Simulation summary

Calculations on AlPt$_{9}$Ta$_{2}$ (#123) with r2SCAN yield a perceptual lightness L* of 79, a CIE 1976 a* coordinate of 1, a yellowness (b*) of -3 and a C* value in CIELAB color space of 3.

With r2SCAN, we obtain for Mg4Cu2Ga3 (C2/m) a perceptual lightness L* of 85, a CIE 1976 a* coordinate of 0.00, a yellowness (b*) of -2 and a C* value in CIELAB color space of 2.

With r2SCAN, we obtain for MgLa$_{5}$ (#189) a perceptual lightness L* of 89, a CIE 1976 a* coordinate of -1, a yellowness (b*) of 3 and a C* value in CIELAB color space of 4.

Calculations on Sr2Ir2In (C2/c) with r2SCAN yield a perceptual lightness L* of 74, a CIE 1976 a* coordinate of -1, a yellowness (b*) of 2 and a C* value in CIELAB color space of 2.

Calculations on Li4AgCu3F12 (Im-3) with r2SCAN+U yield a perceptual lightness L* of 31, a CIE 1976 a* coordinate of -8, a yellowness (b*) of 4 and a C* value in CIELAB color space of 9.

Calculations on Nb3SnH2 (Ama2) with r2SCAN yield a perceptual lightness L* of 81, a CIE 1976 a* coordinate of -1, a yellowness (b*) of 1 and a C* value in CIELAB color space of 1.

Calculations on Ca2PdPt4Ge3 (P-4m2) with r2SCAN yield a perceptual lightness L* of 79, a CIE 1976 a* coordinate of 1, a yellowness (b*) of 8 and a C* value in CIELAB color space of 8.

Calculations on Y$_{3}$LaTe$_{4}$ (#65) with r2SCAN+rVV10 yield a perceptual lightness L* of 58, a CIE 1976 a* coordinate of 17, a yellowness (b*) of 34 and a C* value in CIELAB color space of 38.